Simulation summary

Compound, Symmetry, System, Theory, Result
Cs2TaS3, C2/m, -, DFT-HSE06, computed smallest direct gap 1.58 eV
CsNaSe, P6_3/mmc, element: Na, r2SCAN+rVV10, minimum phonon wavenumber over q = 0 optical modes and cell-doubling modes (r²SCAN with a dispersion correction) -9 1/cm
KPd2TlAl, I4/mmm, -, r2SCAN+rVV10, formation energy per atom -0.5 eV per atom
BaRhSi, P4/nmm, -, DFT-r2SCAN, density ρ 5.19 g/cc; cohesive energy 4.90 eV per atom